{"formula": "HgF2", "sg": "Pnma", "xc": "HSE", "unit cell volume [Å³]": 166.9, "number of atoms in the cell": 12}
{"formula": "CaNi2Pd2Al6", "sg": "Amm2, no. 38", "xc": "r²SCAN", "conventional cell volume [Å³]": 344.3, "number of formula units Z": 2}
{"formula": "Zr3Co2In3", "sg": "P-62m, no. 189", "xc": "PET-OMat-S (machine-learned potential)", "unit cell volume [Å³]": 152.7, "number of formula units Z": 1}
{"formula": "La2FeGaO6", "sg": "P21/c", "xc": "r²SCAN", "unit-cell volume (20 atoms) [Å³]": 240.8}
{"formula": "CeRhIn", "sg": "P-62m, no. 189", "xc": "PET-OMat-S (machine-learned potential)", "cell volume [Å³]": 199.1, "number of formula units Z": 3}
{"formula": "NbRuCo2", "sg": "P4/mmm, no. 123", "xc": "r²SCAN", "cell volume [Å³]": 50.71, "number of formula units Z": 1, "volume per atom [Å³]": 12.68}
{"formula": "Br", "sg": "Pbcm", "xc": "r2SCAN+D3(BJ)", "cell volume (8 atoms) [Å³]": 251.0}
{"formula": "L12 CuPt3", "sg": "Pm-3m", "xc": "DFT-LDA", "unit cell volume (4 atoms) [Å³]": 55.45, "volume per atom [Å³]": 13.86}
{"formula": "Ga2AlB3P6", "sg": "P3m1, no. 156", "xc": "rev-vdW-DF2", "cell volume V (Z = 1) [Å³]": 204.2}
{"formula": "MgPuI6", "sg": "P-31m", "xc": "r2SCAN+rVV10", "unit cell volume (Z = 1) [Å³]": 327.4}
{"formula": "CCl4", "sg": "I-42m, no. 121", "xc": "r2SCAN+D3(BJ)", "unit cell volume (Z = 2) [Å³]": 248.1, "volume per atom [Å³]": 24.81}
{"formula": "KBaFeH7", "sg": "P-421m, no. 113", "xc": "r²SCAN", "unit cell volume (20 atoms) [Å³]": 254.0}